B3PW91 run on Al2AsSb (space group I-42d) finished: computed band gap = 2.28 eV
r2SCAN+D3(BJ) run on Re2 S6 Sn1 (space group P3m1) finished: computed band gap = 0.00 eV